Calculated properties

Formula; Symmetry; Case; Method; Remark; Result
gallium aluminum telluride GaAlTe₃; Cc, monoclinic; (110) face; r²SCAN+rVV10; may be polar; surface energy σ 0.6 J m-2
silver zinc palladium fluoride Ag₂ZnPdF₆; P2₁/c, monoclinic; -; r²SCAN; -; "n(F 2p) per atom summed over filled states 5.7; F 2p-band center vs. VBM (occupied states) -4.35 eV"
P-3m1 La₂O₂S(0001)/P4/nmm LaOF(101) heterojunction; -; -; r²SCAN+rVV10 with HSE06 band edges; -; "band offset VBM(film) − VBM(substrate) 0.829 eV; band offset CBM(film) − CBM(substrate) -1.48 eV"
Cd₄SSe₂Te; P-4m2, tetragonal; -; PET-OMat-S (machine-learned potential); -; frequency of the lowest Γ-point optical mode (negative values denote imaginary frequencies) 33.27 cm-1
C₄H₈N₂S₃; P2₁, monoclinic; under 3 GPa pressure; GW (G0W0 from r²SCAN); -; calculated Eg (direct) 3.206 eV
eta-carbide Ni₃W₃C; -; -; G0W0 from r²SCAN; -; "G0W0 electron lifetime at 2 eV 6.9 fs; electron inelastic mean free path λ at 2 eV in the G0W0 approximation 1.4 nm; electron inelastic mean free path λ at 5 eV in the G0W0 approximation 0.4 nm; G0W0 hole lifetime at 2 eV 3.5 fs; hot-hole inelastic mean free path λh at 2 eV from one-shot GW 0.3 nm"
cesium bismuth fluoride Cs₂BiF₆; P-3m1, trigonal; (10-10) face, 22.4 Å thin film; HISS; -; E_vac − EF 5.6 eV
barium lanthanum tin oxide Ba₄LaSn₃O₁₂; Im-3m, cubic; neutral V_O center (next to 1 Sn), 40-atom host supercell, chemical potentials taken from the elemental phases; BEEF-vdW; doubtful: it includes the strain energy of another functional's geometry; energy of formation 0.4 eV